First-principles data

| formula | space group | functional | result |
|---|---|---|---|
| Ga3B2P2Sb3 | I-4m2 | PBEsol | unit cell volume 413.4 Å³; number of atoms in the cell 20 |
| LiCaSc8B8O3N3 | P3m1 | PBEsol | volume of the unit cell (24 atoms) 252.5 Å³ |